Calculated properties

- C12H8CuI2N2O4 (No. 14): r2SCAN+rVV10 bulk over shear modulus 2.43, longitudinal sound speed 3.51 km/s, transverse sound speed 1.81 km/s, mean sound speed 2.02 km/s, Debye temperature 256 K, minimum lattice thermal conductivity 0.71 W/(m K)
- BaSr2F6 (No. 139), S replacing F (S_F), site 4d at 0 0.5 0.25: r2SCAN with HSE06 band edges (remark: further charges may be stable) zero phonon line (hole capture at charge -1) 4.82 eV, relaxation energy (hole capture at charge -1) 1.35 eV, mean phonon energy (hole capture at charge -1) 36 meV, lower bound on the Huang Rhys factor (hole capture at charge -1) 37.2, emission peak if radiative (hole capture at charge -1) 3.48 eV
- MnFe2Ni4Ga (Amm2): HSE06 theoretical band gap 0.0 eV
- Ba3YIrO6 (No. 167): r2SCAN electron Frohlich coupling 3.93, electron polaron binding 179 meV, mean longitudinal polar phonon 44 meV
- MgCoGe (P4/nmm): r2SCAN hydrostatic bulk modulus 89.3 GPa
- (110) Sr2FeNbO6 surface (No. 225), top layer half a plane of O, then Sr2FeNbO2: r2SCAN+U surface energy 1.3 J/m²
- PtPdSi2 (No. 160): HSE06 (remark: doubtful: it includes the strain energy of another functional's geometry) energy relative to the Fm-3m structure -33.51 meV/atom
- LiTa2N3 (No. 12): r2SCAN bulk modulus 258 GPa